Computed values

crystal; symmetry; case; theory; remark; result
FrCu(SO4)2; P-1, triclinic; -; r2SCAN; -; "electron density of states mass 21 m_e; effective density of conduction states at 300 K 2.3e+21 per cm³; hole mass 9.6 m_e; hole density of states mass 12 m_e; effective density of valence states at 300 K 1.1e+21 per cm³; distance to the next valence band 0.01 eV"
LaNi6In6; Immm, orthorhombic; -; r2SCAN; -; "nearest neighbours (Ni–Ni) 2.64 Å; nearest neighbours (Ni–In) 2.67 Å; nearest neighbours (La–In) 3.02 Å"
Li4UO5; I4/m; F on O's site, site 8h at 0.09 0.71 0, in the growth that favours it most; r²SCAN with HSE06 band edges; -; "formation energy with Fermi level at valence band top (charge +1) -2.05 eV; formation energy with Fermi level at valence band top (charge 0) 0.49 eV"
PdNiSb; F-43m, cubic; Ge_Sb, 1/8 substitution; HSE06; doubtful: it includes the strain energy of another functional's geometry; substitution energy 0.64 eV
LaPt5Sn2; Immm, orthorhombic; -; r2SCAN; -; "width of hyperbolic range 0.00 eV; mean interband ε2 from 800 to 2500 nm 42"
Ge2Te3; R-3m; -; r²SCAN+rVV10; -; "absorption of a small sphere in water (400 to 700 nm) 9.2 μm²/μm³; absorption of a small sphere in water (700 to 1350 nm) 6.7 μm²/μm³"
Li2Nb3O3; Amm2, orthorhombic; -; r2SCAN; -; net magnetic moment 0.00 μB per atom
AuRh2Se4; Fd-3m; -; r2SCAN; -; "unscreened plasma energy of free electrons 2.22 eV; lowest plasmon 5.81 eV; sunlight absorbed by an opaque piece 55 %; daylight through a 10 nm film 28 %; mean interband ε2 from 800 to 2500 nm 14"
AgAlSnS4; Imma, orthorhombic; -; r2SCAN; -; "elastic constant (C11) 118 GPa; elastic constant (C12) 39.5 GPa; elastic constant (C13) 64.3 GPa; elastic constant (C22) 143 GPa; elastic constant (C23) 70.2 GPa; elastic constant (C33) 102 GPa"
Ba2La3Si7; P-62m, hexagonal; -; r2SCAN; -; "quadrupole coupling size (La) 10.0 MHz; highest NQR line (La) 2.11 MHz"
CuPdS2; Pmna; -; r2SCAN; -; "shear modulus 15 GPa; Young's modulus 43 GPa"
UPdGe; Pnma; (001) surface, ending in PdGe over U; r2SCAN; -; tensile surface stress averaged over directions 2.4 N/m